Calculated properties

Eu2YTaO7 (Cmcm)
functional: r2SCAN shifted to the HSE06 gap
onset of direct absorption at 1 per μm: 3.47 eV
calculated onset above band gap: 0.31 eV
onset of direct absorption at 10 per μm: 3.56 eV
direct absorption at 589 nm: 0.00 per μm
efficiency of an ideal solar cell 0.5 μm thick by direct absorption: 1.5 %

CaLaMgAl2Si3O12(OH) (P21/m)
functional: r2SCAN shifted to the HSE06 gap
onset of direct absorption at 1 per μm: 7.30 eV
calculated onset above band gap: 0.38 eV
onset of direct absorption at 10 per μm: 7.66 eV
direct absorption at 589 nm: 0.00 per μm
efficiency of an ideal solar cell 0.5 μm thick by direct absorption: 0.0 %

K$_2$PbGeCl$_6$ (R3, no. 146)
functional: r2SCAN+rVV10 shifted to the HSE06 gap
onset of direct absorption at 1 per μm: 3.71 eV
calculated onset above band gap: 0.01 eV
onset of direct absorption at 10 per μm: 4.05 eV
direct absorption at 589 nm: 0.00 per μm
efficiency of an ideal solar cell 0.5 μm thick by direct absorption: 0.5 %

Cs4LaAc3S8 (R-3m)
functional: r2SCAN+rVV10 shifted to the HSE06 gap
onset of direct absorption at 1 per μm: 3.57 eV
calculated onset above band gap: 0.08 eV
onset of direct absorption at 10 per μm: 3.84 eV
direct absorption at 589 nm: 0.00 per μm
efficiency of an ideal solar cell 0.5 μm thick by direct absorption: 1.0 %

K2Ge3Cl8 (C2/m)
functional: r2SCAN+rVV10 shifted to the HSE06 gap
onset of direct absorption at 1 per μm: 4.28 eV
calculated onset above band gap: 0.37 eV
onset of direct absorption at 10 per μm: 4.44 eV
direct absorption at 589 nm: 0.00 per μm
efficiency of an ideal solar cell 0.5 μm thick by direct absorption: 0.0 %

Ca$_3$ScRhO$_6$ (R$\bar{3}$c, no. 167)
functional: r2SCAN shifted to the HSE06 gap
onset of direct absorption at 1 per μm: 4.41 eV
calculated onset above band gap: 0.15 eV
onset of direct absorption at 10 per μm: 4.58 eV
direct absorption at 589 nm: 0.00 per μm
efficiency of an ideal solar cell 0.5 μm thick by direct absorption: 0.0 %

Sr$_2$La$_2$MgTi$_3$O$_{12}$ (P2$_1$/c, no. 14)
functional: r2SCAN shifted to the HSE06 gap
onset of direct absorption at 1 per μm: 3.83 eV
calculated onset above band gap: 0.54 eV
onset of direct absorption at 10 per μm: 4.35 eV
direct absorption at 589 nm: 0.00 per μm
efficiency of an ideal solar cell 0.5 μm thick by direct absorption: 0.3 %

C$_{23}$H$_{45}$N$_3$O$_3$ (P1, no. 1)
functional: r2SCAN+rVV10 shifted to the HSE06 gap
onset of direct absorption at 1 per μm: 6.53 eV
calculated onset above band gap: 0.15 eV
onset of direct absorption at 10 per μm: 6.64 eV
direct absorption at 589 nm: 0.00 per μm
efficiency of an ideal solar cell 0.5 μm thick by direct absorption: 0.0 %

RbZnScF$_6$ (Imma, no. 74)
functional: r2SCAN shifted to the HSE06 gap
onset of direct absorption at 1 per μm: 7.49 eV
calculated onset above band gap: 0.52 eV
onset of direct absorption at 10 per μm: 8.46 eV
direct absorption at 589 nm: 0.00 per μm
efficiency of an ideal solar cell 0.5 μm thick by direct absorption: 0.0 %

Lu6UO12 (R-3)
functional: r2SCAN shifted to the HSE06 gap
onset of direct absorption at 1 per μm: 4.38 eV
calculated onset above band gap: 0.77 eV
onset of direct absorption at 10 per μm: 4.90 eV
direct absorption at 589 nm: 0.00 per μm
efficiency of an ideal solar cell 0.5 μm thick by direct absorption: 0.2 %

Li$_3$In$_2$(PO$_4$)$_3$ (R$\bar{3}$, no. 148)
functional: r2SCAN shifted to the HSE06 gap
onset of direct absorption at 1 per μm: 6.75 eV
calculated onset above band gap: 0.82 eV
onset of direct absorption at 10 per μm: 7.29 eV
direct absorption at 589 nm: 0.00 per μm
efficiency of an ideal solar cell 0.5 μm thick by direct absorption: 0.0 %

Li$_2$VF$_5$ (C2/c, no. 15)
functional: r2SCAN+U shifted to the HSE06 gap
onset of direct absorption at 1 per μm: 6.30 eV
calculated onset above band gap: 2.55 eV
onset of direct absorption at 10 per μm: 7.14 eV
direct absorption at 589 nm: 0.00 per μm
efficiency of an ideal solar cell 0.5 μm thick by direct absorption: 0.1 %

Na$_2$BeGeCl$_6$ (R3, no. 146)
functional: r2SCAN+rVV10 shifted to the HSE06 gap
onset of direct absorption at 1 per μm: 5.30 eV
calculated onset above band gap: 0.09 eV
onset of direct absorption at 10 per μm: 5.32 eV
direct absorption at 589 nm: 0.00 per μm
efficiency of an ideal solar cell 0.5 μm thick by direct absorption: 0.0 %

Cs$_2$Sc$_2$Sb$_2$O$_7$ (P$\bar{3}$m1, no. 164)
functional: r2SCAN shifted to the HSE06 gap
onset of direct absorption at 1 per μm: 4.84 eV
calculated onset above band gap: 0.18 eV
onset of direct absorption at 10 per μm: 4.97 eV
direct absorption at 589 nm: 0.00 per μm
efficiency of an ideal solar cell 0.5 μm thick by direct absorption: 0.0 %

LaAcO$_2$Te (I4mm, no. 107)
functional: r2SCAN shifted to the HSE06 gap
onset of direct absorption at 1 per μm: 3.06 eV
calculated onset above band gap: 0.18 eV
onset of direct absorption at 10 per μm: 3.23 eV
direct absorption at 589 nm: 0.00 per μm
efficiency of an ideal solar cell 0.5 μm thick by direct absorption: 3.6 %

C$_6$H$_{12}$Cl$_6$N$_8$O$_2$P$_6$ (P$\bar{1}$, no. 2)
functional: r2SCAN+rVV10 shifted to the HSE06 gap
onset of direct absorption at 1 per μm: 5.57 eV
calculated onset above band gap: 0.05 eV
onset of direct absorption at 10 per μm: 6.74 eV
direct absorption at 589 nm: 0.00 per μm
efficiency of an ideal solar cell 0.5 μm thick by direct absorption: 0.0 %

BaZn2(PO4)2 (P21/c)
functional: r2SCAN shifted to the HSE06 gap
onset of direct absorption at 1 per μm: 6.80 eV
calculated onset above band gap: 0.68 eV
onset of direct absorption at 10 per μm: 7.65 eV
direct absorption at 589 nm: 0.00 per μm
efficiency of an ideal solar cell 0.5 μm thick by direct absorption: 0.0 %

AgMgCrCl6 (P-31c)
functional: r2SCAN+U shifted to the HSE06 gap
onset of direct absorption at 1 per μm: 3.36 eV
calculated onset above band gap: 0.10 eV
onset of direct absorption at 10 per μm: 3.45 eV
direct absorption at 589 nm: 0.00 per μm
efficiency of an ideal solar cell 0.5 μm thick by direct absorption: 1.9 %

monoclinic K2LaO4Pr (P2/m)
functional: r2SCAN shifted to the HSE06 gap
remark: 4f levels left out
onset of direct absorption at 1 per μm: 5.14 eV
calculated onset above band gap: 0.12 eV
onset of direct absorption at 10 per μm: 5.51 eV
direct absorption at 589 nm: 0.00 per μm
efficiency of an ideal solar cell 0.5 μm thick by direct absorption: 0.0 %

BaHf$_{15}$O$_{31}$ (P1, no. 1)
functional: r2SCAN shifted to the HSE06 gap
onset of direct absorption at 1 per μm: 5.16 eV
calculated onset above band gap: 0.25 eV
onset of direct absorption at 10 per μm: 6.29 eV
direct absorption at 589 nm: 0.00 per μm
efficiency of an ideal solar cell 0.5 μm thick by direct absorption: 0.0 %

BiSiF$_7$ (P2$_1$, no. 4)
functional: r2SCAN shifted to the HSE06 gap
onset of direct absorption at 1 per μm: 7.61 eV
calculated onset above band gap: 0.51 eV
onset of direct absorption at 10 per μm: 7.65 eV
direct absorption at 589 nm: 0.00 per μm
efficiency of an ideal solar cell 0.5 μm thick by direct absorption: 0.0 %

C$_{18}$H$_{28}$CoN$_6$O$_{12}$ (P$\bar{1}$, no. 2)
functional: r2SCAN+rVV10 shifted to the HSE06 gap
onset of direct absorption at 1 per μm: 3.86 eV
calculated onset above band gap: 0.09 eV
onset of direct absorption at 10 per μm: 5.48 eV
direct absorption at 589 nm: 0.00 per μm
efficiency of an ideal solar cell 0.5 μm thick by direct absorption: 0.1 %

KBeP (C2/m)
functional: r2SCAN shifted to the HSE06 gap
onset of direct absorption at 1 per μm: 3.03 eV
calculated onset above band gap: 0.27 eV
onset of direct absorption at 10 per μm: 3.10 eV
direct absorption at 589 nm: 0.00 per μm
efficiency of an ideal solar cell 0.5 μm thick by direct absorption: 4.7 %

RbHI (C2/m)
functional: r2SCAN+rVV10 shifted to the HSE06 gap
onset of direct absorption at 1 per μm: 5.29 eV
calculated onset above band gap: 0.03 eV
onset of direct absorption at 10 per μm: 5.57 eV
direct absorption at 589 nm: 0.00 per μm
efficiency of an ideal solar cell 0.5 μm thick by direct absorption: 0.0 %